formula; space group; functional; result
In2BiBr; P-6m2; rev-vdW-DF2; volume of the conventional unit cell (8 atoms) 299.9 Å³
TaWSe4; P-6m2; rVV10; unit cell volume (Z = 1) 132.6 Å³
CuCl; Pnnm; r²SCAN+rVV10; "unit-cell volume 148.6 Å³; number of formula units Z 4; volume per atom 18.58 Å³"
CoPt3Ni4; P4/mmm; EAM (force field); cell volume (Z = 1) 97.34 Å³
ZrTiOSe; P-6m2; MACE-MPA-0 (machine-learned potential); cell volume V (8 atoms) 119.6 Å³
TiRhCoAl; P4mm; PET-OMat-S (machine-learned potential); "unit cell volume 53.83 Å³; number of atoms in the cell 4"
CsTiOSe; Pmm2; PBEsol; "conventional cell volume 104.6 Å³; number of formula units Z 1; volume per atom 26.15 Å³"
wurtzite CdTe; -; r²SCAN; "cell volume V 141.5 Å³; number of atoms in the cell 4"
BaCuIn3; Pm-3m; HSE06; unit cell volume (Z = 1) 142.0 Å³
CdHg3SeS2Te; Cm; r²SCAN; volume of the unit cell (16 atoms) 463.8 Å³
rock-salt BaO; Fm-3m; r²SCAN; "unit cell volume 174.1 Å³; number of formula units Z 4"
In2AlNSb2; I-4m2; PET-MAD-S 1.6 (machine-learned potential); volume of the conventional unit cell (Z = 2) 306.5 Å³
Y2TeO6; I-42m; r²SCAN; "unit cell volume (18 atoms) 257.8 Å³; volume per atom 14.32 Å³"
NbWCN; P3m1; LAK; "unit cell volume (Z = 2) 88.55 Å³; volume per atom 11.07 Å³"
SrCuSi2; Cmcm; PBEsol; "conventional cell volume 297.8 Å³; number of atoms in the cell 16; volume per atom 18.61 Å³"
WCo3; Pmmn; MACE-MPA-0 (machine-learned potential); "volume of the conventional unit cell 92.82 Å³; number of formula units Z 2; volume per atom 11.60 Å³"
Sb2O5; P21/c; PBEsol; "cell volume (14 atoms) 161.7 Å³; volume per atom 11.55 Å³"
CdHfCl6; R3; PBE+D3(BJ); "unit cell volume (hexagonal axes) 641.6 Å³; number of atoms in the cell 24"
SrO2; I4/mmm; HSE06; "unit cell volume 83.88 Å³; number of atoms in the cell 6; volume per atom 13.98 Å³"
Lu3Cu3SeS5; P31m; HSE06; "cell volume 244.8 Å³; number of formula units Z 1"
Cu2MgSiSe3S; Cm; r²SCANh; "unit cell volume 336.3 Å³; number of atoms in the cell 16"
Cu3TiO4; C2/m; r²SCAN; unit cell volume (16 atoms) 189.4 Å³
WMo2TaTe8; Pm; PBE+D3(BJ); cell volume (Z = 1) 291.6 Å³
Ga2TeSe; P3m1; PET-OMat-S+D3(BJ) (machine-learned potential); "unit cell volume 216.5 Å³; number of formula units Z 2"
MgV4O5; I4/m; r²SCAN; cell volume (20 atoms) 195.0 Å³
LaFe2P2; I4/mmm; r²SCAN; "cell volume 169.0 Å³; number of formula units Z 2"
B2 MgAg; -; LDA; "cell volume (2 atoms) 33.98 Å³; volume per atom 16.99 Å³"
Ga2AlAs2Sb; Imm2; PET-OMAD-S (machine-learned potential); "cell volume V 296.5 Å³; number of atoms in the cell 12"
Sr2BaCd3Pb2Te8; C2/m; SevenNet-l3i5 (machine-learned potential); "conventional cell volume 1110 Å³; number of atoms in the cell 32; volume per atom 34.68 Å³"
KMgF3 fluoroperovskite; -; PET-OMAD-S (machine-learned potential); cell volume V (5 atoms) 63.59 Å³
Sb2ScAlO6; R3m; r²SCAN+rVV10; "unit-cell volume (hexagonal axes) 385.3 Å³; number of atoms in the cell 30"
Fe3SnAl2; P4/mmm; PBEsol; unit cell volume (Z = 1) 75.11 Å³